Ni$_{7}$SnSb$_{2}$ (I4/mmm, No. 139) by r²SCAN → d$_{NN}$(Ni–Sb) 2.53 Å, NN Ni–Ni separation 2.59 Å, d$_{NN}$(Ni–Sn) 2.59 Å
MgAg$_{6}$Zn$_{2}$ (C2/c, No. 15) by r²SCAN → mean Mg Bader volume 6.1 Å³, mean Ag Bader volume 19.5 Å³, mean Zn Bader volume 13.8 Å³
Lu3Cu2AgO6 (C2/m) by GGA-PBEsol → speed of sound (shear waves, polycrystal) 2.120 km s⁻¹, Debye temperature derived from elastic moduli 290.8 K
ZnGa$_{2}$S$_{4}$ (R$\bar{3}$m, No. 166) by r²SCAN+rVV10 → volume per atom 20.1 Å^3/atom
Co$_{2}$B (I4/mcm, No. 140) by optB86b-vdW → magnetic moment per atom 0.57 μB/atom; vs measured: saturation moment per atom = 0.507 μB (Al2Cu type, bulk magnetic measurements)
WMnPd$_{6}$ (P4/mmm, No. 123) by r²SCAN + SOC → orbital contribution to the W magnetic moment with spins oriented along the c axis -0.071 Bohr magnetons, W orbital magnetic moment (spin quantization axis along a) -0.030 Bohr magnetons
Rb3PaSe4 (Cmmm) by r²SCAN+rVV10 → heat of formation -1.55 eV atom⁻¹
double perovskite Pr$_{2}$CoTiO$_{6}$ by r²SCAN+U (remark: 4f levels left out) → energy above the ground-state hull 0.0 meV per atom, ρ$_{calc}$ 6.58 g/cm3, net moment of the non-4f electrons 0.00 μB per formula unit
LaSb$_{3}$O$_{9}$ (Cmcm, No. 63) by r²SCAN → max. principal κ$_{L}$ (300 K, BTE, r2SCAN) 8.89 W/m·K
Li$_{2}$MgHg (Fm$\bar{3}$m, No. 225) by r²SCAN → ρ(300 K) 10.4 μΩ cm
Sc$_{11}$Nb$_{3}$O$_{24}$ (P1, No. 1), vacancy on the O sublattice (VO), site 1a at 0.31 0.76 0.12 by r²SCAN with HSE06 band edges (remark: further charges may be stable) → unpaired electron count at charge +2 0.00, unpaired electron count at charge +1 1
Cd4SeF6 (R-3m) by r²SCAN → energy above the ground-state hull 34 meV per atom, cohesive energy of the solid 3.24 eV atom⁻¹, ρ$_{calc}$ 6.53 g/cm3
Mn$_{2}$Fe$_{2}$Co$_{3}$ (R3m, No. 160) by SevenNet-0 (machine-learned potential) → heat of formation -0.05 eV atom⁻¹
Ce$_{2}$PtIn$_{8}$ (P4/mmm, No. 123) by r²SCAN → cerium 5d density of states at the Fermi energy per eV per cerium atom 0.43, cerium 4f density of states at the Fermi energy per eV per cerium atom 0.77, platinum 5d density of states at the Fermi energy per eV per platinum atom 0.17, indium 5s density of states at the Fermi energy per eV per indium atom 0.057, indium 5p density of states at the Fermi energy per eV per indium atom 0.22
Tl$_{2}$CdSnCl$_{6}$ (R$\bar{3}$, No. 148) by r²SCAN + SOC → VB spin splitting 0.00 meV, valence-band spin-splitting coefficient α 0.00 eV Å, conduction-band spin splitting 0.00 meV, spin-splitting coefficient α for conduction electrons 0.00 eV Å
Nb$_{2}$Ir$_{2}$GaSb (I$\bar{4}$2d, No. 122) by r²SCAN → energy above the ground-state hull 0.0 meV per atom, cohesive energy of the solid 6.10 eV atom⁻¹, ρ$_{calc}$ 11.12 g/cm3, formation energy per atom including spin-orbit coupling -0.678 eV atom⁻¹
SrS$_{2}$O$_{6}$ (R3, No. 146) by r²SCAN+rVV10 → mean net atomic charge of Sr from Bader analysis 1.73 e, mean net atomic charge of S from Bader analysis 3.30 e, mean net atomic charge of O from Bader analysis -1.39 e
Cs$_{2}$SnTe$_{3}$ (P$\bar{1}$, No. 2), temperature: 300 by Boltzmann equation in PET-MAD, on a structure that the potential relaxed and DFT didn't → average lattice thermal conductivity at 300 K from the Boltzmann transport equation with a machine-learned potential 0.26 W/m·K, lattice thermal conductivity (LTC) along the highest-LTC direction, MLFF-based BTE, 300 K 0.33 W/m·K, MLIP-BTE phonon thermal conductivity at 300 K, minimised over all directions 0.14 W/m·K, ratio of κ$_{L}$ along the most conductive direction to that along the least conductive at 300 K (Boltzmann transport, ML interatomic potential) 2.28, orientation-averaged phonon thermal conductivity at 300 K excluding phonon-isotope scattering (BTE with MLIP force constants) 0.26 W/m·K, MLIP-BTE average phonon linewidth normalized by frequency at 300 K 7.43 %
AlN, Y substitutional on Al complexed with an Y substitutional on Al (YAl–YAl) by HSE → transition level ε(0/+) measured from the VBM 0.18 eV, transition level ε(0/+) measured down from the CBM 5.42 eV, transition level ε(−/0) measured from the VBM 5.47 eV, transition level ε(−/0) measured down from the CBM 0.13 eV
MoMn2B4 (Immm) by PBEsol+DMFT at 600 K with a fixed double counting → magnetic-ion contribution to the states at the poorer edge of the DMFT gap (0 if there is no gap or a wide band sets it) 0.00 %, mean long-time local moment on manganese in dynamical mean-field theory 1.53 Bohr magnetons
Zn$_{2}$PdIrS$_{5}$ (Cmcm, No. 63) by r²SCAN+rVV10 → volume per atom 19.5 Å^3/atom
Pnma PtSi(101) on C2/c CaGa4O7(110) by r²SCAN+rVV10 (remark: this method failed a lab check: work of separation) → separation work 1.97 J m-2
SrAg$_{2}$In$_{5}$ (Immm, No. 71) by r²SCAN → magnetic moment per atom 0.00 μB/atom
CaV4O8 (C2/m) by r²SCAN+U → volume per atom 12.7 Å^3/atom